| Crystal | Space group | System | Method | Result | measured |
|---|---|---|---|---|---|
| Ca3Ag2Ga2 | Pbcm | - | DFT-r2SCAN | formation energy relative to the convex hull 23 meV/atom; atomisation energy per atom 2.94 eV per atom; N(E$_F$) 0.47 per eV per atom; bare Sommerfeld coefficient 7.84 mJ/(mol K²); crystal density 4.67 g cm⁻³ | - |
| Y$_2$Rh$_5$InB$_2$ | P4/mbm, #127 | - | DFT-r2SCAN | formation energy relative to the convex hull 0.0 meV/atom; atomisation energy per atom 5.87 eV per atom; N(E$_F$) 0.31 per eV per atom; bare Sommerfeld coefficient 7.3 mJ/(mol K²); crystal density 9.30 g cm⁻³ | - |
| SrPd$_3$Ga$_4$ | P4/mmm, #123 | - | DFT-r2SCAN | formation energy relative to the convex hull 99 meV/atom; atomisation energy per atom 3.78 eV per atom; N(E$_F$) 0.40 per eV per atom; bare Sommerfeld coefficient 7.44 mJ/(mol K²); crystal density 7.43 g cm⁻³ | - |
| PdAg$_2$Au | I4/mmm, #139 | - | DFT-r2SCAN | formation energy relative to the convex hull 0.0 meV/atom; atomisation energy per atom 3.43 eV per atom; N(E$_F$) 0.28 per eV per atom; bare Sommerfeld coefficient 2.68 mJ/(mol K²); crystal density 12.94 g cm⁻³; SOC-corrected formation energy -0.115 eV per atom | - |
| ScTiSnN | P$\bar{6}$m2, #187 | - | PBEsol+DMFT | Sommerfeld constant 5.376 mJ/(mol K²) | - |
| NbMo$_3$ | P4/mmm, #123 | - | PET-OMAD-S (machine-learned potential) | absolute entropy at 298.15 K 115.80 J/(mol K) | - |
| MgZrCdTl | Pmmm, #47 | - | DFT-r2SCAN | formation energy relative to the convex hull 0.0 meV/atom; atomisation energy per atom 2.82 eV per atom; N(E$_F$) 0.38 per eV per atom; bare Sommerfeld coefficient 3.56 mJ/(mol K²); crystal density 8.34 g cm⁻³; SOC-corrected formation energy -0.202 eV per atom | - |
| La$_6$TeBr$_8$ | R$\bar{3}$, #148 | - | r2SCAN+rVV10 | formation energy relative to the convex hull 69 meV/atom; atomisation energy per atom 4.50 eV per atom; N(E$_F$) 0.50 per eV per atom; bare Sommerfeld coefficient 17.5 mJ/(mol K²); crystal density 5.47 g cm⁻³; SOC-corrected formation energy -1.848 eV per atom | - |
| Li$_3$WRh$_4$ | I4/mmm, #139 | - | DFT-r2SCAN | formation energy relative to the convex hull 0.0 meV/atom; atomisation energy per atom 4.53 eV per atom; N(E$_F$) 0.33 per eV per atom; bare Sommerfeld coefficient 6.24 mJ/(mol K²); crystal density 10.01 g cm⁻³; SOC-corrected formation energy -0.219 eV per atom | - |
| YHfGe$_2$N$_5$ | Pnma, #62 | - | PET-MAD, harmonic, at constant volume, on a structure that the potential relaxed and DFT didn't | harmonic phonon heat capacity at 298 K calculated with a machine-learned potential 162.0 J/(mol K) | - |
| Ba$_2$CoCuN | P4/mmm, #123 | - | PBEsol+DMFT | Sommerfeld constant 19.465 mJ/(mol K²) | - |
| CaHfWO$_6$ | P$\bar{3}$1c, #163 | - | DFT-r2SCAN | vib. entropy (50 K) 17.1 J/(mol K); vib. entropy (100 K) 51.3 J/(mol K); vib. entropy (200 K) 122.4 J/(mol K); vib. entropy (298 K) 182.7 J/(mol K); vib. entropy (600 K) 315.9 J/(mol K); vib. entropy (1000 K) 424.8 J/(mol K) | - |
| LiCe2Cl6 | P21/c | - | r2SCAN+U | formation energy relative to the convex hull 0.0 meV/atom; N(E$_F$) 1.10 per eV per atom; bare Sommerfeld coefficient 23.22 mJ/(mol K²); crystal density 3.74 g cm⁻³ | - |
| FeNi | C2/m, #12 | - | DFT-r2SCAN | formation energy relative to the convex hull 91 meV/atom; atomisation energy per atom 4.67 eV per atom; N(E$_F$) 0.62 per eV per atom; bare Sommerfeld coefficient 2.94 mJ/(mol K²); crystal density 8.48 g cm⁻³ | FeNi (tetrataenite, P4/mmm): density = 8.28 g/cm³ |
| PuRh3B2 | P6/mmm | - | DFT-r2SCAN | formation energy relative to the convex hull 0.0 meV/atom; atomisation energy per atom 6.02 eV per atom; N(E$_F$) 0.43 per eV per atom; bare Sommerfeld coefficient 6.00 mJ/(mol K²); crystal density 12.05 g cm⁻³; SOC-corrected formation energy -0.693 eV per atom | - |
| Pd$_5$Cu | C2/m, #12 | - | DFT-r2SCAN | formation energy relative to the convex hull 11 meV/atom; atomisation energy per atom 4.10 eV per atom; N(E$_F$) 1.17 per eV per atom; bare Sommerfeld coefficient 16.56 mJ/(mol K²); crystal density 11.4 g cm⁻³ | - |
| Y$_2$Pd$_2$In | - | (100)-oriented film, ~8 Å thick | PBEsol+DMFT | Sommerfeld constant 6.185 mJ/(mol K²) | - |
| Y$_2$Ir$_4$AlSn$_3$ | P$\bar{4}$m2, #115 | - | DFT-r2SCAN | formation energy relative to the convex hull 161 meV/atom; atomisation energy per atom 5.67 eV per atom; N(E$_F$) 0.62 per eV per atom; bare Sommerfeld coefficient 14.6 mJ/(mol K²); crystal density 10.91 g cm⁻³; SOC-corrected formation energy -0.640 eV per atom | - |
| Ce$_3$ScHf$_2$P$_6$ | C2/m, #12 | - | DFT-r2SCAN | formation energy relative to the convex hull 18 meV/atom; atomisation energy per atom 5.72 eV per atom; N(E$_F$) 0.70 per eV per atom; bare Sommerfeld coefficient 19.8 mJ/(mol K²); crystal density 6.47 g cm⁻³; SOC-corrected formation energy -1.632 eV per atom | - |
| BaCa$_3$Rh | P1, #1 | - | DFT-r2SCAN | formation energy relative to the convex hull 39 meV/atom; atomisation energy per atom 2.95 eV per atom; N(E$_F$) 0.67 per eV per atom; bare Sommerfeld coefficient 7.95 mJ/(mol K²); crystal density 3.17 g cm⁻³ | - |
| Ca$_3$Zn$_2$O$_5$ | Pbam, #55 | - | PET-MAD, harmonic, on a structure that the potential relaxed and DFT didn't | first phononic band gap edge ratio from a machine-learned interatomic potential (upper/lower, 1 when there is no gap) 1.08; zero-point energy from a machine-learned potential 54.7 meV/atom; vibrational contribution to the entropy at T = 298 K (ML potential) 222 J/(mol K) | - |
| BaSm$_2$O$_4$ | Pnma, #62 | - | DFT-r2SCAN | isochoric heat capacity C$_V$ at T = 50 K 35.7 J/(mol K); isochoric heat capacity C$_V$ at T = 100 K 79.1 J/(mol K); isochoric heat capacity C$_V$ at T = 200 K 130.2 J/(mol K); isochoric heat capacity C$_V$ at T = 298 K 150.5 J/(mol K); isochoric heat capacity C$_V$ at T = 600 K 168.0 J/(mol K); isochoric heat capacity C$_V$ at T = 1000 K 172.2 J/(mol K) | - |
| Mg$_2$Ag$_2$Zn$_3$ | C2/m, #12 | - | DFT-r2SCAN | formation energy relative to the convex hull 60 meV/atom; atomisation energy per atom 2.03 eV per atom; N(E$_F$) 0.27 per eV per atom; bare Sommerfeld coefficient 4.48 mJ/(mol K²); crystal density 6.31 g cm⁻³ | - |
| Ni5SnTe2 | I4/mmm | - | r2SCAN+rVV10 | formation energy relative to the convex hull 0.0 meV/atom; atomisation energy per atom 4.34 eV per atom; N(E$_F$) 0.47 per eV per atom; bare Sommerfeld coefficient 8.80 mJ/(mol K²); crystal density 8.24 g cm⁻³; SOC-corrected formation energy -0.208 eV per atom | - |